compound	symmetry	functional	electron density of states mass [m_e]	effective density of conduction states at 300 K [per cm³]	distance to the next conduction band [eV]	hole mass [m_e]	hole density of states mass [m_e]	effective density of valence states at 300 K [per cm³]
B13 C2 Na1	No. 74	DFT-r2SCAN	2.7	1.1e+20	0.08	1.2	1.6	5e+19